At the r²SCAN level, CsNb2HO5 in P41 shows a calculated density of 4.66 g/cm^3, an energy relative to the most stable decomposition products of 37 meV per atom and an atomization energy per atom of 5.78 eV per atom.
According to r2SCAN+rVV10, LiAuO2 in C2/m has a calculated density of 8.89 g/cm^3 and an atomization energy per atom of 3.75 eV per atom.
At the r²SCAN level, CsCuHg2S3 in P42/mmc shows a calculated density of 6.41 g/cm^3, an energy relative to the most stable decomposition products of 54 meV per atom, an atomization energy per atom of 2.56 eV per atom and a DOS(EF) of 0.01 per eV per atom.
At the r²SCAN level, NaRhSn in P4/nmm shows a calculated density of 6.00 g/cm^3, an atomization energy per atom of 3.68 eV per atom and a DOS(EF) of 0.20 per eV per atom.